First-principles data

Crystal; Space group; Theory; Result
NaCaAsO4; #62; PBE; "volume of the unit cell 413.9 Å³; number of atoms in the cell 28"
alpha-tin; #227; revTPSS; volume of the unit cell (8 atoms) 280.4 Å³
MgHgSeTe; Pmm2; revTPSS; "volume of the unit cell 125.4 Å³; number of formula units Z 1"
Nb2Te; #129; r2SCAN+rVV10; "volume of the unit cell 129.6 Å³; number of atoms in the cell 6; volume per atom 21.60 Å³"